DFT results

Li$_{5}$Cu(PO$_{4}$)$_{2}$ (Pm), element: O, hole: whole | r2SCAN | energy of the first peak relative to the first inflection point 2.0 eV
Ca$_{2}$Sb$_{3}$ (Pnna) | HSE06 | calculated energy gap 0.00 eV
amorphous LaAlO3, Al vacancy, mean over sites | r2SCAN (remark: the same calculation in HSE06 failed its lab check; a learned potential made the glass) | E(1−/2−) - E$_{VBM}$ 1.44 eV | E(2−/3−) - E$_{VBM}$ 0.78 eV | E(1−/3−) - E$_{VBM}$ 1.11 eV
Ag$_{7}$Ga$_{2}$Al$_{2}$ (Imm2) | r2SCAN | unscreened Drude plasma frequency ħω_p 6.09 eV | lowest bare plasma energy over all polarisations 5.50 eV | lowest plasmon frequency 10.75 eV | −ε′/ε″ (633 nm) 0.48 | solar absorptance of an opaque sample 27 % | fraction of daylight transmitted by a 10-nm-thick film 24 %
Rb$_{2}$Cu$_{2}$PaSe$_{4}$ (C2/m) | r2SCAN+rVV10 shifted to the HSE06 gap | static refractive index n(0) 2.39 | ε$_{inf}$ 5.73 | index of refraction n for 589 nm light 2.57 | birefringence in the long-wavelength limit 0.243 | optical anisotropy Δn (589 nm) 0.310 | direct absorption onset at α = 1 μm⁻¹ 2.00 eV
B$_{6}$As (R$\bar{3}$m), 600 K | r2SCAN | third- to second-order force ratio F$_{3}$/F$_{2}$ in percent at classical thermal displacements 17 | percentage share of four-phonon interactions in the scattering of heat-conducting phonons 3 | coherence contribution to lattice thermal conductivity in percent 1
La2Co3 (Fdd2) | r2SCAN | V$_{zz}$ at the La nucleus -11.6 ×10²¹ V/m² | asymmetry parameter η of the La EFG tensor 0.77 | magnitude of C$_{Q}$(La) 57.8 MHz | highest ν$_{NQR}$(La) 11.6 MHz
Ca2OsInO6 (P21/c) | HSE06 (remark: not the ground state) | calculated maximum gap around the Fermi energy 2.078 eV | calculated energy gap between occupied and unoccupied states 2.078 eV | highest spin magnetic moment among all atomic sites 1.693 Bohr magnetons